Formula	Space group	System	Theory	Result
Be2Zn2TeSe3	Pm	-1% biaxial strain in the (100) plane	PBEsol	E_strain 1.912 meV per atom; average of the two in-plane principal stresses (tension taken as positive) -1.497 GPa
InGaAlN3	P3m1	-1% biaxial strain in the (11-20) plane	r2SCAN	E_strain 3.142 meV per atom; average of the two in-plane principal stresses (tension taken as positive) -3.787 GPa
tetragonal Au2 Ba1 Sn2	I4/mmm, no. 139	sheared by +1.5% between the [110] and [001] axes	MACE-MPA-0 (machine-learned potential)	E_strain 0.432 meV per atom; shearing stress (τ) 0.337 GPa
Ti2Sn	P63/mmc	+2.4% biaxial strain in the (10-10) plane, other dimensions held	HSE06	E_strain 18.43 meV per atom; average of the two in-plane principal stresses (tension taken as positive) 6.411 GPa